| formula | symmetry | theory | remark | result |
|---|---|---|---|---|
| TaNbSi2P2 | Pm, monoclinic | r2SCAN meta-GGA | doubtful: the cell's symmetry or starting geometry may have kept it from a lower structure | cell volume 199.5 Å³; number of formula units Z 2; volume per atom 16.63 Å³ |
| ZnB12O14(OH)10 | P2_1/c, monoclinic | DFT-LDA | it relaxed far from the starting structure | cell volume 790.5 Å³; number of atoms in the cell 94 |
| thallium scandium fluoride (Tl3ScF6) | Imm2, orthorhombic | r2SCAN meta-GGA | - | cell volume (Z = 2) 368.8 Å³ |
| barium strontium hydride (BaSrH3) | P3m1, trigonal | r2SCAN meta-GGA | - | cell volume 100.3 Å³; number of atoms in the cell 5 |
| Hf3Si3N8 | C2, monoclinic | GGA-PBEsol | - | cell volume (28 atoms) 323.3 Å³; volume per atom 11.55 Å³ |
| ordered AgGaSe0.5S1.5 | C2, monoclinic | r2SCAN+rVV10 | - | cell volume 351.4 Å³; number of atoms in the cell 16 |
| CuZr2 intermetallic | I4/mmm, tetragonal | revTPSS | - | cell volume 113.1 Å³; number of atoms in the cell 6 |
| HgZnTeSe | P3m1, trigonal | PET-OMAD-S+D3(BJ) (machine-learned potential) | - | cell volume 109.0 Å³; number of formula units Z 1; volume per atom 27.26 Å³ |
| magnesium lead tin selenide (Mg2PbSnSe4) | Pmm2, orthorhombic | HSE06 hybrid DFT | - | cell volume (8 atoms) 197.6 Å³ |
| ordered MgTe0.25Se0.75 | R3m, rhombohedral | MACE-MPA-0 (machine-learned potential) | - | cell volume (hexagonal axes, 24 atoms) 691.0 Å³ |
| barium silver fluoride (BaAg2F8) | I-4, tetragonal | r2SCAN meta-GGA | - | cell volume 684.6 Å³; number of formula units Z 4 |
| Zr3TiO8 | Pm-3m | AM05 | - | cell volume 125.3 Å³; number of formula units Z 1 |
| ordered In0.75Ga0.25Te0.25Se0.75 | Pm, monoclinic | GGA-PBEsol | doubtful: it relaxed to a cell whose proportions differ from the given one's by over 8% | cell volume 207.4 Å³; number of atoms in the cell 8 |
| alpha-RbN3 | I4/mcm | GGA-PBEsol | - | cell volume (16 atoms) 293.2 Å³; volume per atom 18.32 Å³ |
| W2TeSe3 | P-6m2 | r2SCAN+rVV10 | - | cell volume 261.8 Å³; number of atoms in the cell 12; volume per atom 21.82 Å³ |
| Mg2SeS | P-4m2, tetragonal | PET-OMat-S (machine-learned potential) | - | cell volume 99.89 Å³; number of formula units Z 1 |
| Ti5Fe4Pt intermetallic | P4/mmm, tetragonal | r2SCAN meta-GGA | - | cell volume (10 atoms) 139.5 Å³ |
| Pd5Ag2Cu2Sn3 intermetallic | Imm2, orthorhombic | r2SCAN meta-GGA | - | cell volume 391.2 Å³; number of formula units Z 2; volume per atom 16.30 Å³ |
| Sr2Mg5Zn3 | Cmc21 | r2SCAN meta-GGA | - | cell volume 989.6 Å³; number of atoms in the cell 40 |
| Dy2O3 | Ia-3 | GGA-PBEsol | - | cell volume (80 atoms) 1173 Å³ |
| NiAuSn2 intermetallic | P-3m1, trigonal | r2SCAN meta-GGA | - | cell volume 78.12 Å³; number of atoms in the cell 4 |
| Hf2CoCuSn2 intermetallic | P3m1, trigonal | r2SCAN meta-GGA | - | cell volume 109.4 Å³; number of atoms in the cell 6; volume per atom 18.24 Å³ |
| Ba2CdTe2F2 | P-4m2 | HSE06 hybrid DFT | - | cell volume (Z = 1) 200.5 Å³; volume per atom 28.64 Å³ |
| potassium niobium vanadium oxide (K10Nb10V6O45) | P-3m1, trigonal | r2SCAN+rVV10 | - | cell volume (Z = 1) 1032 Å³; volume per atom 14.54 Å³ |